DFT results

inverse spinel nickel gallate (Imma, #74) | r2SCAN meta-GGA | net moment per formula unit: 0.00 μB
CaNb$_2$N$_3$ (P6$_3$/mcm, #193) | r2SCAN meta-GGA | magnetic moment per formula unit: 0.00 μB